DFT results

FeVMoO₇ in P-1, calculated at 300 K by r2SCAN+U -> frequency below which heat is carried in 100 nm grains (90%) 340 cm-1
Ba₄FeTaO₈ in Cmmm, calculated at 600 K by r2SCAN+U -> frequency below which heat is carried in 100 nm grains (50%) 60 cm-1, frequency below which heat is carried in 100 nm grains (90%) 274 cm-1
Mg₄NiO₅ in C2/m, calculated at 300 K by r2SCAN+U -> frequency below which heat is carried in 100 nm grains (50%) 192 cm-1, frequency below which heat is carried in 100 nm grains (90%) 414 cm-1
CuMg2AlSe4 in I-42m, at 300 K by r2SCAN -> frequency below which heat is carried in 100 nm grains (50%) 47 cm-1, frequency below which heat is carried in 100 nm grains (90%) 122 cm-1